Simulation summary

HSE run on monoclinic Cu2SiTe3 (Cc) finished: volume of the unit cell (24 atoms) = 631.2 Å³, volume per atom = 26.30 Å³
GGA-PBE run on cubic sodium zinc fluoride (Pm-3m) finished: unit cell volume = 66.35 Å³, number of formula units Z = 1
r²SCAN run on CdCl2-type magnesium chloride finished: unit cell volume (hexagonal axes) = 209.8 Å³, number of formula units Z = 3
HSE run on Ca4Ni3PtGa2 (Cm) finished: unit cell volume (Z = 2) = 403.4 Å³, volume per atom = 20.17 Å³
LDA run on hexagonal hydrogen (P63/mmc) finished: volume of the unit cell = 28.81 Å³, number of atoms in the cell = 4, volume per atom = 7.203 Å³
rSCAN run on cubic TaWMo2 (Fm-3m) finished: volume of the conventional unit cell (16 atoms) = 258.4 Å³, volume per atom = 16.15 Å³
PET-OMAD-S (machine-learned potential) run on tetragonal Y4Pt4GaSn (P4/m) finished: unit-cell volume (Z = 1) = 209.3 Å³
SevenNet-l3i5 (machine-learned potential) run on cubic RuPdP (F-43m) finished: unit cell volume = 177.9 Å³, number of atoms in the cell = 12
HSEsol+SOC run on hexagonal ZrNbAlC (P63mc) finished: volume of the conventional unit cell (8 atoms) = 123.0 Å³
r2SCAN+D3(BJ)-ATM run on orthorhombic Sr3CaO4 (Cmmm) finished: unit cell volume = 258.9 Å³, number of formula units Z = 2
r2SCAN+rVV10 run on monoclinic MgGa2Br8 (C2/c) finished: cell volume V = 1328 Å³, number of formula units Z = 4
MACE-MPA-0 (machine-learned potential) run on NaLiTa2Se6 (R3) finished: unit-cell volume (hexagonal axes) = 720.8 Å³, number of formula units Z = 3, volume per atom = 24.03 Å³